Computed values

AlNbTi in P63/mmc was studied in OFR2, where its unit cell volume (6 atoms) equals 98.56 Å³ and its volume per atom equals 16.43 Å³.
SnCdAg2Se3S in Cm was studied in r2SCAN+rVV10, where its unit cell volume (16 atoms) equals 425.9 Å³ and its volume per atom equals 26.62 Å³.
Within DFT (LDA), BiCs3Br6 in Fm-3m is found to have a unit cell volume of 1771 Å³ and a number of formula units Z of 4.
AlInN2 in P3m1 was studied in PET-OMat-S+D3(BJ) (machine-learned potential), where its volume of the conventional unit cell equals 51.86 Å³ and its number of atoms in the cell equals 4.
Within DFT-r2SCAN, half-Heusler CuMgSb is found to have a unit-cell volume (12 atoms) of 236.8 Å³.
Pt3Se4Te2 in Cm was studied in r2SCAN+D3(BJ), where its cell volume V (18 atoms) equals 394.8 Å³.
Within DFT-PBEsol, Hf4C3O in Cmmm is found to have a cell volume V (Z = 2) of 193.2 Å³.
HfZrAs4 in P21/m was studied in DFT-r2SCAN, where its volume of the unit cell (12 atoms) equals 228.1 Å³.
Cd3Ag2Au4 in C2/m was studied in DFT-PBEsol, where its conventional cell volume (Z = 2) equals 324.0 Å³ and its volume per atom equals 18.00 Å³.
Sc4O6H2Se in R-3m was studied in vdW-DF-cx, where its volume of the conventional unit cell (hexagonal axes) equals 442.3 Å³, its number of formula units Z equals 3 and its volume per atom equals 11.34 Å³.
Within DFT-PBEsol, CrCo3 in P63/mmc (remark: doubtful) is found to have a unit cell volume of 81.40 Å³, a number of formula units Z of 2 and a volume per atom of 10.18 Å³.
NbCuO3 in R-3c was studied in DFT-r2SCAN, where its cell volume (hexagonal axes, Z = 6) equals 330.9 Å³.
Pt2PdSe3 in Cmc21 was studied in DFT-PBE, where its cell volume equals 463.5 Å³, its number of atoms in the cell equals 24 and its volume per atom equals 19.31 Å³.
Within r2SCAN+U, MnCrVO6 in P-1 is found to have a volume of the conventional unit cell of 203.4 Å³ and a number of formula units Z of 2.
Ga3Co8Mn5 in R-3m was studied in DFT-r2SCAN, where its unit cell volume (hexagonal axes, Z = 3) equals 561.6 Å³ and its volume per atom equals 11.70 Å³.
Within r2SCAN+U, CrZnMg14O16 in Pmmm is found to have a cell volume V (Z = 1) of 301.4 Å³.
AgGa2AsSe2 in I-4m2 was studied in vdW-DF-C09, where its volume of the conventional unit cell (12 atoms) equals 295.0 Å³ and its volume per atom equals 24.58 Å³.
Within mBEEF, Al2Y in I41/amd is found to have a cell volume (Z = 4) of 242.0 Å³.
Within r2SCAN+D3(BJ)-ATM, LaScIn2N4 in C2/m is found to have a volume of the unit cell (16 atoms) of 220.5 Å³.
AlGaBSbP2 in C2 was studied in MACE-MPA-0 (machine-learned potential), where its unit cell volume equals 478.7 Å³ and its number of formula units Z equals 4.
Ge7C in P3m1 was studied in PET-OMat-S (machine-learned potential), where its cell volume (8 atoms) equals 167.0 Å³.
Ir3Pb7 in Im-3m was studied in DFT-r2SCAN, where its unit cell volume equals 957.2 Å³ and its number of formula units Z equals 4.
TiMgBi2O6 in R3 was studied in DFT-HSE06, where its conventional cell volume (hexagonal axes, Z = 3) equals 379.2 Å³ and its volume per atom equals 12.64 Å³.
Within DFT-r2SCAN, HfPdNiAl in P63mc is found to have a unit cell volume (8 atoms) of 124.4 Å³.